Computed values

BeCr2O4 (space group Pnma) by r2SCAN+U (remark: without LO-TO splitting) -> highest zone-center phonon frequency 911 cm⁻¹
Zn4Se3Te (space group Pmm2), +1.8% shear strain between [100] and [001] by rVV10 (remark: without LO-TO splitting) -> highest zone-center phonon frequency 223 cm⁻¹
tetragonal MoRh2Al (space group P4/mmm) by PBEsol (remark: without LO-TO splitting) -> highest zone-center phonon frequency 348 cm⁻¹
Na2Mg2AsSb (space group P4mm) by PET-MAD-S 1.6 (machine-learned potential) (remark: without LO-TO splitting) -> highest zone-center phonon frequency 297 cm⁻¹